Calculated properties

Compound  Space group  Method  Result
Ca2LaNbO6  C2/m  DFT-PBEsol  unit cell volume 281.1 Å³; number of atoms in the cell 20; volume per atom 14.06 Å³
NaBaTiBiO6  F-43m  SevenNet-0+D3(BJ) (machine-learned potential)  cell volume (Z = 4) 543.3 Å³
AgBS2  I-42d  DFT-r2SCAN  cell volume 258.2 Å³; number of formula units Z 4; volume per atom 16.14 Å³
cubic Ti3Sn  Pm-3m, #221  PET-MAD-S 1.6 (machine-learned potential)  unit cell volume (4 atoms) 71.90 Å³